Sc6AsSe5 (space group C2/m) | r2SCAN with the coupling to phonons | r2SCAN Sommerfeld coefficient 19.90 mJ/(mol K²)
Ti8C3N4 (space group C2/m) | r2SCAN with the coupling to phonons | r2SCAN Sommerfeld coefficient 11.76 mJ/(mol K²)
PdAu2Be3 (space group P4mm) | r2SCAN with the coupling to phonons | r2SCAN Sommerfeld coefficient 4.92 mJ/(mol K²)